Crystal, Symmetry, Theory, Result
V4N, Pm-3m, r2SCAN, unit cell volume 59.72 Å³; number of formula units Z 1
triclinic In3Ga2AlP2As4, "P1, no. 1", LDA, unit cell volume (Z = 1) 286.1 Å³; volume per atom 23.84 Å³
monoclinic ordered In0.5Al0.5As0.5Sb0.5, "Pm, no. 6", PET-MAD-S 1.6 (machine-learned potential), unit cell volume (8 atoms) 229.7 Å³
tetragonal AgCuAl2 intermetallic, "I-4m2, no. 119", r2SCAN, unit cell volume 118.7 Å³; number of formula units Z 2